Crystal, Space group, Method, Remark, Magnetic moment [μB per formula unit]
uranium cobalt silicide (UCo₃Si₂), "C2/m, No. 12", PBEsol, the magnetic order is undecided, 0.00
BGaO₅Si, "P2₁/c, No. 14", r²SCAN, -, 0.00
cerium vanadium oxide (CeV₂O₇), "Pa3̄, No. 205", r2SCAN+U, -, 0.00
Co₄NiPt intermetallic, "C2, No. 5", r²SCAN, -, 8.42
manganese cobalt phosphide (MnCo₂P₂), "I4/mmm, No. 139", r²SCAN, -, 5.18
lanthanum vanadium oxide (La₃VO₇), "P6₃, No. 173", r²SCAN, -, 0.00
Nb3Re4Al2, I4/mmm, r²SCAN, -, 0.00
gold arsenide (AuAs₂), "Pbcn, No. 60", r²SCAN, -, 0.00
CoMoO₆Te, "P2₁2₁2, No. 18", r2SCAN+U+rVV10, -, 0.00
Sc₂Co₃Ga intermetallic, "P6₃/mmc, No. 194", PBEsol, -, 0.00
strontium antimonide (Sr₁₁Sb₁₀), "I4/mmm, No. 139", r2SCAN+rVV10, -, 0.8
Be₁₅GeS₁₆, "I4̄3m, No. 217", r²SCAN, -, 0.00
AlFO, "R3m, No. 160", r2SCAN+D4, -, 0.00
bismuth indium telluride (Bi₂InTe₄), "R3̄m, No. 166", optB86b-vdW, -, 0.00
Ba₅F₂Nb₁₅O₂₃Sc, "I4mm, No. 107", r²SCAN, -, 0.00
magnesium manganese fluoride (Mg₂MnF₆), "P3̄1m, No. 162", r2SCAN+U, the magnetic order is undecided, 0.00
orthorhombic YFeO3, Pnma, r2SCAN+U, -, 0.00
LuPt₂Ni intermetallic, "P4/mmm, No. 123", BEEF-vdW, -, 0.45
holmium osmium bromide (Ho₄OsBr₄), "C2/c, No. 15", PBE, 4f moments left out, 0.00
praseodymium magnesium palladium oxide (Pr₂MgPdO₆), "P2₁/c, No. 14", r²SCAN, 4f moments left out, 0.00
C15 Bi₂K, -, r²SCAN, -, 0.00
AsBiCd₂O₆, "Cmc2₁, No. 36", PBEsol, -, 0.00
Th4Ni3Pt, Amm2, r²SCAN, -, 0.00
silver copper cobalt fluoride (AgCuCoF₆), "P4₂nm, No. 102", r²SCAN, another spin order may be lower, 5.00